Simulation summary

compound & space group & case & method & remark & E(2−/−) - E_VBM [eV] & E_CBM - E(2−/−) [eV] \\
\hline
ordered Cd0.5Zn0.5S & Pna21 & cadmium vacancy defect & r²SCAN with HSE06 band edges & further charges may be stable & 1.20 & 1.49 \\